BaAg2GeSeS3 (P1), (1-11) surface, ending in SeS over BaAg2Ge, from the bulk band edges
functional: r2SCAN+rVV10
surface EA: 3.90 eV

CoRuF6 (R-3), (01-12) surface, ending in half a plane of F over 2 F, CoRu, 2 F, 2 F and 2 F, from the bulk band edges
functional: r2SCAN+U
surface EA: 6.64 eV

BaAg2S2 (P-3m1), (10-12) slab, outermost layer S, subsurface Ag, from the bulk band edges
functional: r²SCAN
surface EA: 3.30 eV

MgZn7O8 (Cm), (010) slab, outermost layer MgZn3O4, subsurface Zn4O4, from the bulk band edges
functional: r²SCAN
surface EA: 4.37 eV

FrKI2 (R-3m), (11-20) slab, 13.0 Å film
functional: r²SCAN
surface EA: 1.49 eV

DyMoB4 (Pbam), (010) slab, outermost layer B, subsurface B and Dy, from the bulk band edges
functional: r²SCAN
remark: 4f levels left out
surface EA: 4.13 eV

K2Na(CO3)(HCO3)·2H2O (Pnma), (011) slab, outermost layer OH, subsurface H, from the bulk band edges
functional: HSE
surface EA: -0.44 eV

Mg3ReH7 (P63/mmc), (10-10) slab, outermost layer Mg2H3, subsurface 4 H, from the bulk band edges
functional: HSE
surface EA: 1.08 eV

CsCaMnCl6 (C2), (100) slab, 10.4 Å film
functional: HSE12
surface EA: 5.88 eV

Ga2TeSe (P63mc), 2D sheet, 3 layers
functional: rev-vdW-DF2
remark: doubtful
surface EA: 5.13 eV

Hf3Ti2S5Se5 (Cm), sheet, 2 layers
functional: HSE12
surface EA: 5.15 eV

HIO3 (P212121), (001) surface, ending in O over I, from the bulk band edges
functional: HSE
surface EA: 4.15 eV